Simulation summary

SrZn2As2 (P-3m1, #164), point defect As(Zn), in the growth that favours it most by r2SCAN with HSE06 band edges (remark: further charges may be stable) => formation energy with Fermi level in mid gap 1.84 eV
AgAuO2 (P21/c, #14), point defect V(Au), in equilibrium with the phases into which the crystal would decompose by r2SCAN with HSE06 band edges (remark: further charges may be stable) => formation energy with Fermi level in mid gap 2.80 eV
BaSiN2 (Cmce, #64), point defect C(N), site 8e at 0.25 0.4 0.25, in the growth that favours it most by r2SCAN with HSE06 band edges => formation energy with Fermi level in mid gap 1.17 eV
SiAs4Se8 (F-43m), Sn on As's site, in the growth that favours it most by r2SCAN+rVV10 with HSE06 band edges => formation energy with Fermi level in mid gap 0.37 eV
GaAl3N4 (Pm), Si on Ga's site, in the growth that favours it most by r2SCAN with HSE06 band edges => formation energy with Fermi level in mid gap -0.28 eV
AgCu2NbSe4 (P-42m, #111), point defect V(Se), in the growth that favours it most by r2SCAN+rVV10 with HSE06 band edges (remark: further charges may be stable) => formation energy with Fermi level in mid gap 3.19 eV
zircon-type CaCrO4, point defect H(i), in the growth that favours it most by r2SCAN with HSE06 band edges => formation energy with Fermi level in mid gap 0.11 eV
Na2PdO2 (Immm, #71), point defect F(O), in the growth that favours it most by r2SCAN with HSE06 band edges => formation energy with Fermi level in mid gap 2.27 eV
TiSn2O4 (P42/mbc), O vacancy, site 8g at 0.34 0.84 0.25, in the growth that favours it most by r2SCAN with HSE06 band edges (remark: further charges may be stable) => formation energy with Fermi level in mid gap 1.29 eV
SrSc2O4 (Pnma, #62), point defect Dy(Sr), in the growth that favours it most by r2SCAN with HSE06 band edges (remark: further charges may be stable) => formation energy with Fermi level in mid gap -1.41 eV
CaMgGe (Pnma), Ca vacancy, in the growth that favours it most by r2SCAN with HSE06 band edges => formation energy with Fermi level in mid gap 0.88 eV
AgZnVO4 (I-4), V on Zn's site, in equilibrium with the phases into which the crystal would decompose by r2SCAN with HSE06 band edges (remark: further charges may be stable) => formation energy with Fermi level in mid gap 2.90 eV
PrHo3S6 (P21/m, #11), point defect S(i), in the growth that favours it most by r2SCAN with HSE06 band edges (remark: further charges may be stable) => formation energy with Fermi level in mid gap 1.10 eV
In2AlSb3 (I-4m2, #119), point defect Sb(In), in the growth that favours it most by r2SCAN+rVV10 with HSE06 band edges => formation energy with Fermi level in mid gap 1.27 eV
ordered In0.25Al0.75Sb (P-43m, #215), point defect Ce(In), in the growth that favours it most by r2SCAN+rVV10 with HSE06 band edges => formation energy with Fermi level in mid gap 2.55 eV
CaAl2SiO6 (Cc, #9), point defect F(O), site 4a at 0.37 0.22 0.08, in the growth that favours it most by r2SCAN with HSE06 band edges => formation energy with Fermi level in mid gap -0.37 eV
Ga2TeSe4 (I4/m, #87), point defect P(Se), in the growth that favours it most by r2SCAN+rVV10 with HSE06 band edges => formation energy with Fermi level in mid gap 0.92 eV
Li2B6O9F2 (Cc, #9), point defect Mg(Li), site 4a at 0.08 0.25 0.17, in the growth that favours it most by r2SCAN with HSE06 band edges => formation energy with Fermi level in mid gap 0.52 eV
ordered GeSe0.75S0.25 (P-1, #2), point defect F(Se), site 2i at 0.3 0.81 0.85, in the growth that favours it most by r2SCAN+rVV10 with HSE06 band edges => formation energy with Fermi level in mid gap 1.25 eV
Ba2LaTaO6 (P21/c, #14), point defect Ti(Ta), in the growth that favours it most by r2SCAN with HSE06 band edges (remark: further charges may be stable) => formation energy with Fermi level in mid gap 0.12 eV
Sc2GeSe4 (Fd-3m, #227), point defect Se(i), in the growth that favours it most by r2SCAN+rVV10 with HSE06 band edges (remark: further charges may be stable) => formation energy with Fermi level in mid gap 0.93 eV
beta-Tl2TeO3, point defect Cl(O), site 4e at 0.11 0.7 0.34, in the growth that favours it most by r2SCAN+rVV10 with HSE06 band edges (remark: further charges may be stable) => formation energy with Fermi level in mid gap 1.12 eV
Ca4MgSi2N6 (Fddd), P on Si's site, in the growth that favours it most by r2SCAN with HSE06 band edges (remark: further charges may be stable) => formation energy with Fermi level in mid gap 0.33 eV
Ba2Ga6O11 (Pnnm, #58), point defect Si(Ga), site 8h at 0.11 0.29 0.21, in the growth that favours it most by r2SCAN with HSE06 band edges => formation energy with Fermi level in mid gap -0.77 eV
CdSiAsP (I212121, #24), point defect Nb(Si), in the growth that favours it most by r2SCAN with HSE06 band edges => formation energy with Fermi level in mid gap 2.14 eV
Ga4GeSb2Te (I-42m, #121), point defect V(Sb), in the growth that favours it most by r2SCAN+rVV10 with HSE06 band edges (remark: further charges may be stable) => formation energy with Fermi level in mid gap 2.38 eV
15R-SiC, point defect P(Si), site 3a at 0 0 0.27, in the growth that favours it most by r2SCAN with HSE06 band edges => formation energy with Fermi level in mid gap 0.01 eV
CaSc2O4 (Fd-3m, #227), point defect N(O), in the growth that favours it most by r2SCAN with HSE06 band edges (remark: further charges may be stable) => formation energy with Fermi level in mid gap 1.91 eV
AgMgGaF6 (P-31c, #163), point defect Ag(Mg), in the growth that favours it most by r2SCAN with HSE06 band edges (remark: further charges may be stable) => formation energy with Fermi level in mid gap -0.15 eV
ordered AlSb0.25As0.75 (P-43m, #215), point defect V(Al), in the growth that favours it most by r2SCAN+rVV10 with HSE06 band edges (remark: further charges may be stable) => formation energy with Fermi level in mid gap 3.21 eV
CaSi2O5 (P-1, #2), point defect La(Ca), site 2i at 0.11 0.53 0.21, in the growth that favours it most by r2SCAN with HSE06 band edges (remark: further charges may be stable) => formation energy with Fermi level in mid gap -0.07 eV
LaCuTeS (P21/c, #14), point defect Mg(Cu), in the growth that favours it most by r2SCAN with HSE06 band edges => formation energy with Fermi level in mid gap 0.88 eV